First-principles data

cubic cerium(IV) oxide, vacancy on the cerium sublattice by r2SCAN with HSE06 band edges => (4+/3+) defect level above the top of the valence band 0.86 eV, (4+/3+) defect level below the bottom of the conduction band 2.65 eV, (3+/+) defect level above the top of the valence band 1.25 eV, (3+/+) defect level below the bottom of the conduction band 2.26 eV, (+/0) defect level above the top of the valence band 1.27 eV, (+/0) defect level below the bottom of the conduction band 2.24 eV
CaC₈O₄F₄·4H₂O [P2₁/m, no. 11] by r2SCAN+rVV10 => mdh* 13 mₑ, VB effective density of states at 300 K 1.2e+21 cm^-3, valence-band separation Ev1 − Ev2 0.00 eV